rhombohedral K6Li2MnW6O24·12H2O [No. 166] | r2SCAN+U+rVV10 | unit cell volume (hexagonal axes, 225 atoms): 2534 Å³